Computed values

TaN (P-62m), at 9 GPa by r²SCAN → (ρλ)_c 38.79 10⁻¹⁶ Ω m²
LuNi₂B₂C (I4/mmm, No. 139) by GGA-PBEsol → (ρλ)_c 10.03 10⁻¹⁶ Ω m²
AlB2-type TiB₂ (P6/mmm, No. 191), pressure: 3 GPa by GGA-PBE → (ρλ)_c 28.60 10⁻¹⁶ Ω m²
Nb₃CN (R3m, No. 160) by r2SCAN+D3(BJ)-ATM → (ρλ)_c 9.266 10⁻¹⁶ Ω m²
YIr₂Si₂ (I4/mmm, No. 139) by GGA-PBEsol → (ρλ)_c 11.30 10⁻¹⁶ Ω m²
β-MoB2 (R-3m), +1% biaxial strain in the (0001) plane by GGA-PBEsol → (ρλ)_c 6.933 10⁻¹⁶ Ω m², ΔE vs. the undeformed cell 3.576 meV/atom, mean in-plane stress σ_∥ (positive = tensile) 6.152 GPa
ThCr2Si2-type BaPd₂As₂ (I4/mmm, No. 139) by r²SCAN → (ρλ)_c 10.96 10⁻¹⁶ Ω m²
TiNbC₂ (P4/mmm, No. 123), superlattice with a 1 + 1 repeat by GGA-PBE → (ρλ)_c 9.653 10⁻¹⁶ Ω m²
PtCuAl₃ (P3m1, No. 156) by GGA-PBEsol → (ρλ)_c 19.39 10⁻¹⁶ Ω m²
WMoN (I-4m2, No. 119) by r²SCAN → (ρλ)_c 10.76 10⁻¹⁶ Ω m²
hcp Zn by GGA-PBE → (ρλ)_c 7.841 10⁻¹⁶ Ω m²
3R-CaSi2 (R-3m), at 4 GPa by optB88-vdW → (ρλ)_c 37.60 10⁻¹⁶ Ω m²